## Al1 Ba4 Si3 [Amm2]
r2SCAN results
net magnetic moment: 0.00 μB per atom

## La1 Pd5 Si1 [P4/mmm]
r2SCAN results
net magnetic moment: 0.00 μB per atom

## Sr2Fe2Sn2N [C2/m]
r2SCAN results
net magnetic moment: 0.00 μB per atom

## Cu2 Ti2 Zn2 Zr1 [C2/m]
r2SCAN results
net magnetic moment: 0.00 μB per atom

## Al1 Fe2 Rh4 Zn1 [P4/mmm]
r2SCAN results
net magnetic moment: 1.13 μB per atom

## NaNi2H3S2O10 [C2/m]
r²SCAN+U results
net magnetic moment: 0.22 μB per atom

## Gd1 Na1 Se2 [R-3m], -1.6% biaxial strain in the (0001) plane
HSE06 results
net magnetic moment: 1.75 μB per atom

## As4 Ba1 Cs4 O12 Sr3 [R3]
r2SCAN results
net magnetic moment: 0.00 μB per atom

## Cs2RbNiCl6 [Fm-3m]
r²SCAN+U+rVV10 results
net magnetic moment: 0.10 μB per atom

## Ga3 Mn2 Nb3 [Immm]
r2SCAN results
net magnetic moment: 0.00 μB per atom

## Cl6 Np2 Rb1 [P-1]
r²SCAN+rVV10 results
net magnetic moment: 0.00 μB per atom

## ScAu2In [P4/mmm]
r2SCAN results
net magnetic moment: 0.00 μB per atom